Computed values

According to PBE0+SOC, Y4ScAlN6 (space group C2/m) has a bulk modulus of 182 GPa.
At the DFT-r2SCAN level, MgIrIn4 (space group Pmma) shows a colour CIELAB (L*) of 83, a colour CIELAB (a*) of 0.00, a colour CIELAB (b*) of 0.00 and a colour CIELAB (C*) of 1.
At the r2SCAN+rVV10 level, PbBrCl5 (space group C2/c) shows an energy of formation of -0.60 eV per atom.
At the r2SCAN+rVV10 level, BaCaLa2Te4 (space group P2/m) shows a states at the Fermi level of 0.51 per eV per atom.
According to DFT-HSE06, Sr4Fe3O10 (space group I4/mmm) has a calculated gap of one spin of 1.82 eV.
According to DFT-r2SCAN, Y4NiPt3 (space group Pm) has a plasma frequency of 3.63 eV, a rms Fermi velocity of 4.22 ×10⁵ m/s, a resistivity times mean free path of 16.6 ×10⁻¹⁶ Ω m², a lowest plasma frequency of 2.88 eV, a highest plasma frequency of 4.11 eV and a resistivity times mean free path along best axis of 13.4 ×10⁻¹⁶ Ω m².
At the DFT-r2SCAN level, Ta3V3Ir2 (space group R32) shows a volume of 15.3 Å³ per atom.
According to DFT-r2SCAN, a dilute Sb solute in B20 CrSi (remark: it replaces Si) has a heat of solution at saturation of 1.61 eV and a change of volume of 10.6 Å³ per solute atom.